When RbDyZnTe3 [Cmcm] (at 300 K) is calculated with r²SCAN+rVV10, the lattice thermal conductivity is 1.1 W/(m·K), the κ_lat without phonon-isotope scattering is 1.2 W/(m·K), the polycrystalline lattice thermal conductivity (100 nm grain size) is 0.93 W/(m·K), the thermal diffusivity of the lattice is 0.96 mm²/s, the volumetric heat capacity at constant volume is 1.20 MJ/(m³ K) and the heat-capacity-weighted relative anharmonic linewidth (% of phonon frequency) is 2.3.
When I1 Na1 O6 Sr2 [P2_1/c, No. 14] (absolute temperature 300 K) is calculated with DFT (r2SCAN), the κ_L,a is 2.0 W/(m·K), the lattice thermal conductivity κ_l in the b direction is 1.7 W/(m·K) and the κ_L along c is 2.2 W/(m·K).
When As1 Ca1 Mg1 P1 Sr1 [Cmc2_1, No. 36] (absolute temperature 300 K) is calculated with r²SCAN+rVV10, the lattice thermal conductivity is 3.0 W/(m·K), the κ_lat without phonon-isotope scattering is 3.0 W/(m·K), the polycrystalline lattice thermal conductivity (100 nm grain size) is 2.0 W/(m·K), the thermal diffusivity of the lattice is 2.0 mm²/s, the volumetric heat capacity at constant volume is 1.52 MJ/(m³ K) and the heat-capacity-weighted relative anharmonic linewidth (% of phonon frequency) is 1.5.
When Ca1 O5 Sr4 [I4/m, No. 87] (absolute temperature 300 K) is calculated with DFT (r2SCAN), the κ_L,a is 6.3 W/(m·K), the lattice thermal conductivity κ_l in the b direction is 6.3 W/(m·K) and the κ_L along c is 6.7 W/(m·K).
When Cu2 In2 Mg1 S5 [Cm, No. 8] (absolute temperature 300 K) is calculated with DFT (r2SCAN), the lattice thermal conductivity is 5.6 W/(m·K), the κ_lat without phonon-isotope scattering is 5.6 W/(m·K), the polycrystalline lattice thermal conductivity (100 nm grain size) is 2.6 W/(m·K), the thermal diffusivity of the lattice is 3.2 mm²/s, the volumetric heat capacity at constant volume is 1.75 MJ/(m³ K) and the heat-capacity-weighted relative anharmonic linewidth (% of phonon frequency) is 2.9.
We ran r²SCAN+rVV10 on Al1 Cd1 Sb1 Te1 [R3m, No. 160] (absolute temperature 300 K) and found that its κ_L,a is 9.1 W/(m·K), its lattice thermal conductivity κ_l in the b direction is 9.1 W/(m·K) and its κ_L along c is 6.6 W/(m·K).
We ran DFT (r2SCAN) on orthorhombic lanthanum gallate [Pnma, No. 62] (absolute temperature 300 K) and found that its κ_L,a is 5.0 W/(m·K), its lattice thermal conductivity κ_l in the b direction is 4.0 W/(m·K) and its κ_L along c is 5.4 W/(m·K).
We ran r²SCAN+rVV10 on digallium pentatelluride (Ga2Te5) [I4/m, No. 87] (absolute temperature 600 K) and found that its κ_L,a is 1.2 W/(m·K), its lattice thermal conductivity κ_l in the b direction is 1.2 W/(m·K) and its κ_L along c is 2.0 W/(m·K).
We ran DFT (r2SCAN) on Ca2Pd3O8 [C2/m] (at 300 K) and found that its lattice thermal conductivity is 18 W/(m·K), its κ_lat without phonon-isotope scattering is 18 W/(m·K), its polycrystalline lattice thermal conductivity (100 nm grain size) is 9.7 W/(m·K), its thermal diffusivity of the lattice is 7.4 mm²/s, its volumetric heat capacity at constant volume is 2.44 MJ/(m³ K) and its heat-capacity-weighted relative anharmonic linewidth (% of phonon frequency) is 0.68.
When chalcopyrite magnesium germanium phosphide (absolute temperature 600 K) is calculated with DFT (r2SCAN), the lattice thermal conductivity is 11 W/(m·K), the κ_lat without phonon-isotope scattering is 11 W/(m·K), the polycrystalline lattice thermal conductivity (100 nm grain size) is 5.9 W/(m·K), the thermal diffusivity of the lattice is 5.9 mm²/s, the volumetric heat capacity at constant volume is 1.81 MJ/(m³ K) and the heat-capacity-weighted relative anharmonic linewidth (% of phonon frequency) is 1.6.
We ran r²SCAN+rVV10 on boron nitride (BN) [P-6m2, No. 187] (absolute temperature 600 K) and found that its κ_L,a is 190 W/(m·K), its lattice thermal conductivity κ_l in the b direction is 190 W/(m·K) and its κ_L along c is 3.4 W/(m·K).
We ran r²SCAN+rVV10 on As1 Ca1 Rb1 [P4/nmm, No. 129] (absolute temperature 600 K) and found that its κ_L,a is 1.1 W/(m·K), its lattice thermal conductivity κ_l in the b direction is 1.1 W/(m·K) and its κ_L along c is 0.50 W/(m·K).
When Bi2 I1 O4 Tb1 [P4/mmm, No. 123] (absolute temperature 300 K) is calculated with DFT (r2SCAN), the lattice thermal conductivity is 5.8 W/(m·K), the κ_lat without phonon-isotope scattering is 5.8 W/(m·K), the polycrystalline lattice thermal conductivity (100 nm grain size) is 4.3 W/(m·K), the thermal diffusivity of the lattice is 3.0 mm²/s, the volumetric heat capacity at constant volume is 1.93 MJ/(m³ K) and the heat-capacity-weighted relative anharmonic linewidth (% of phonon frequency) is 2.9.
When PtSeS [P3m1] (at 300 K) is calculated with r²SCAN+rVV10, the κ_L,a is 82 W/(m·K), the lattice thermal conductivity κ_l in the b direction is 82 W/(m·K) and the κ_L along c is 4.0 W/(m·K).
When Cu1 S1 Sc1 Se2 Sr1 [Cmcm, No. 63] (absolute temperature 600 K) is calculated with DFT (r2SCAN), the κ_L,a is 2.1 W/(m·K), the lattice thermal conductivity κ_l in the b direction is 1.0 W/(m·K) and the κ_L along c is 1.4 W/(m·K).
We ran DFT (r2SCAN) on Cu1 F8 Zn2 [C2/m, No. 12] (absolute temperature 300 K) (remark: metallic, and in good metals electrons carry most of the heat; the lattice part leaves out scattering by electrons, so may be too high) and found that its κ_L,a is 2.5 W/(m·K), its lattice thermal conductivity κ_l in the b direction is 3.7 W/(m·K) and its κ_L along c is 1.7 W/(m·K).
We ran DFT (r2SCAN) on Au1 Na3 S2 [R-3c, No. 167] (absolute temperature 300 K) and found that its lattice thermal conductivity is 2.0 W/(m·K), its κ_lat without phonon-isotope scattering is 2.0 W/(m·K), its polycrystalline lattice thermal conductivity (100 nm grain size) is 1.5 W/(m·K), its thermal diffusivity of the lattice is 1.2 mm²/s, its volumetric heat capacity at constant volume is 1.68 MJ/(m³ K) and its heat-capacity-weighted relative anharmonic linewidth (% of phonon frequency) is 3.8.
When KCuNpS3 [Cmcm] (at 300 K) is calculated with DFT (r2SCAN), the κ_L,a is 4.7 W/(m·K), the lattice thermal conductivity κ_l in the b direction is 0.67 W/(m·K) and the κ_L along c is 3.2 W/(m·K).
We ran r²SCAN+U on La1 Mo2 O8 Sr1 [I-4, No. 82] (absolute temperature 600 K) and found that its κ_L,a is 1.9 W/(m·K), its lattice thermal conductivity κ_l in the b direction is 1.9 W/(m·K) and its κ_L along c is 1.6 W/(m·K).
We ran r²SCAN+rVV10 on Al1 In1 S2 Se1 [Cmc2_1, No. 36] (absolute temperature 600 K) and found that its lattice thermal conductivity is 2.2 W/(m·K), its κ_lat without phonon-isotope scattering is 2.2 W/(m·K), its polycrystalline lattice thermal conductivity (100 nm grain size) is 1.6 W/(m·K), its thermal diffusivity of the lattice is 1.3 mm²/s, its volumetric heat capacity at constant volume is 1.72 MJ/(m³ K) and its heat-capacity-weighted relative anharmonic linewidth (% of phonon frequency) is 4.1.
When Al2 Cr1 In1 S6 [C2/c, No. 15] (absolute temperature 600 K) is calculated with DFT (r2SCAN), the lattice thermal conductivity is 2.1 W/(m·K), the κ_lat without phonon-isotope scattering is 2.1 W/(m·K), the polycrystalline lattice thermal conductivity (100 nm grain size) is 1.5 W/(m·K), the thermal diffusivity of the lattice is 1.1 mm²/s, the volumetric heat capacity at constant volume is 1.98 MJ/(m³ K) and the heat-capacity-weighted relative anharmonic linewidth (% of phonon frequency) is 3.9.
When chromium gallium carbide (Cr2GaC) [P6_3/mmc, No. 194] (absolute temperature 600 K) is calculated with DFT (r2SCAN) (remark: metallic, and in good metals electrons carry most of the heat; the lattice part leaves out scattering by electrons, so may be too high), the κ_L,a is 7.2 W/(m·K), the lattice thermal conductivity κ_l in the b direction is 7.2 W/(m·K) and the κ_L along c is 4.6 W/(m·K).
We ran DFT (r2SCAN) on Cd1 Mg2 S4 Zn1 [I-42m, No. 121] (absolute temperature 300 K) and found that its κ_L,a is 11 W/(m·K), its lattice thermal conductivity κ_l in the b direction is 11 W/(m·K) and its κ_L along c is 8.2 W/(m·K).
We ran DFT (r2SCAN) on La2 O6 Rh1 Sc1 [P2_1/c, No. 14] (absolute temperature 300 K) and found that its lattice thermal conductivity is 4.9 W/(m·K), its κ_lat without phonon-isotope scattering is 4.9 W/(m·K), its polycrystalline lattice thermal conductivity (100 nm grain size) is 3.0 W/(m·K), its thermal diffusivity of the lattice is 1.9 mm²/s, its volumetric heat capacity at constant volume is 2.60 MJ/(m³ K) and its heat-capacity-weighted relative anharmonic linewidth (% of phonon frequency) is 2.2.